GGA-PBEsol predicts that Nb2Re (space group Fmmm) has a unit cell volume of 196.2 Å³, a number of formula units Z of 4 and a volume per atom of 16.35 Å³.
r²SCAN+rVV10 predicts that Ta3WTe2 (space group P4mm) has a unit cell volume of 126.6 Å³ and a number of atoms in the cell of 6.
r²SCAN+rVV10 gives RbS4TlY2 (space group P-6m2) a unit cell volume of 210.6 Å³ and a number of atoms in the cell of 8.
PBE+U gives MnO10V4 (space group C2/m) a unit cell volume of 730.2 Å³ and a number of atoms in the cell of 60.
GGA-PBEsol predicts that chalcopyrite CuInS2 (space group I-42d) has a unit cell volume (16 atoms) of 332.5 Å³.
r²SCAN+U gives HoO3Rh (space group P2_1/m) a unit cell volume of 246.2 Å³, a number of formula units Z of 4 and a volume per atom of 12.31 Å³.
r²SCAN predicts that ordered Sn0.75Si0.25 (space group P-1) has a unit cell volume (80 atoms) of 2514 Å³.
r²SCAN+SOC gives VWC (space group P31m) a unit cell volume of 104.5 Å³ and a number of formula units Z of 3.
LDA predicts that AsB3Sb2 (space group Imm2) has a unit cell volume of 192.4 Å³ and a number of atoms in the cell of 12.
PBE+D3(BJ) predicts that NbS8Ti2W (space group P-6m2) has a unit cell volume (Z = 1) of 217.5 Å³.
r²SCAN predicts that ScPt2Al (space group Fm-3m) has a unit cell volume (16 atoms) of 256.2 Å³.
GGA-PBE gives Cs4KF5 (space group C2/m) a unit cell volume of 537.3 Å³, a number of formula units Z of 2 and a volume per atom of 26.86 Å³.
HSE06+D3 gives CdI2-type HfS2 a unit cell volume (3 atoms) of 68.19 Å³.
r²SCAN gives Se4Tl3V (space group I-43m) a unit cell volume (Z = 2) of 479.1 Å³.
HSE gives Hf3Rh (space group Fm-3m) a unit cell volume (Z = 4) of 305.4 Å³.
SevenNet-l3i5+D3(BJ) (machine-learned potential) predicts that rutile F2Zn (space group P4_2/mnm) has a unit cell volume (6 atoms) of 72.00 Å³.